Calculated properties

According to r2SCAN+rVV10, orthorhombic Ag1 Cs1 I2 in #54 has an energy above competing phases of 11 meV/atom.
According to r2SCAN+U+rVV10, monoclinic cupric oxide in #15 has an energy above competing phases of 38 meV/atom.
At the DFT (r2SCAN) level, Sr4La2Bi2Mg3NiTa4O24 in P-1 shows an energy above competing phases of 27 meV/atom.
According to r2SCAN+U, monoclinic O4 Ti1 V1 in #13 has an energy above competing phases of 30 meV/atom.